r²SCAN and r²SCAN+rVV10 run on Mo2 Se4 Te2 W1 [P3m1] finished: high-frequency dielectric constant = 13.1, lattice contribution to the static dielectric constant = 0.54, refr. index = 3.62, Δn = 1.587, reflectivity below the band gap = 0.322, electronic polarizability = 39.4 Å³ per formula unit
r²SCAN+rVV10 run on C12H12ClNO2S3 [P-1] finished: VB1–VB2 splitting = 0.00 eV